PBEsol+DMFT run on BaNiPdP₄ in I-4m2, No. 119 finished: electronic specific heat coefficient Cel/T = 5.824 mJ/(mol K²)
r2SCAN run on Rh₄IrAl₅ in P4/mmm, No. 123 finished: energy above hull (E_hull) = 1 meV per atom, cohesive energy (E_coh) = 5.83 eV per atom, DOS(EF) = 0.22 per eV per atom, Sommerfeld constant without mass enhancement = 5.2 mJ/(mol K²), density = 9.26 g/cm3, formation energy with SOC = -1.133 eV per atom